[r2SCAN+U] Cr3O8W in P2, No. 3: magnetic moment = 8.00 μB/formula unit
[rMS-RPBEl] CeGeTi in P4/nmm, No. 129: total spin moment = 1.91 μB per formula unit
[DFT (r2SCAN)] Al2I4La3 in P3m1, No. 156 (remark: the magnetic order is undecided): net magnetic moment per formula unit = 1.45 μB
[DFT (PBEsol)] BaBiO6Rh in P-31c, No. 163 (remark: another spin order may be lower): net magnetic moment = 2.00 μB per formula unit